Simulation summary

Calculations on CsLi2Sb (R-3m) with DFT-PBEsol (remark: doubtful) yield a relative permittivity ε_r (electronic contribution, averaged over directions) of 6.741 and a directionally averaged long-wavelength refractive index of 2.596.